At the EAM (force field) level, Pd$_3$Cu in P6$_3$/mmc shows a unit-cell volume (8 atoms) of 113.5 Å³. According to HSE06, TaAl$_2$ in Pnma has a unit-cell volume of 192.5 Å³, a number of formula units Z of 4 and a volume per atom of 16.04 Å³. According to GGA-PBE, TaV$_3$N$_4$ in R$\bar{3}$m has a unit-cell volume (hexagonal axes, 24 atoms) of 223.3 Å³. At the r²SCAN level, Ba2Sr in Cm shows a unit-cell volume (Z = 4) of 761.6 Å³. According to r²SCAN, Co$_3$Rh$_2$Pd$_4$ in R$\bar{3}$m has a unit-cell volume (hexagonal axes) of 365.3 Å³ and a number of atoms in the cell of 27. According to r²SCAN, Zr$_5$Au$_3$ in P4/mmm has a unit-cell volume of 166.7 Å³, a number of formula units Z of 1 and a volume per atom of 20.84 Å³. At the optB88-vdW level, SrRu$_2$O$_6$ in P$\bar{3}$1m shows a unit-cell volume of 125.0 Å³ and a number of atoms in the cell of 9. At the r²SCAN level, Mn$_2$Ir in Pnma shows a unit-cell volume (Z = 4) of 166.3 Å³.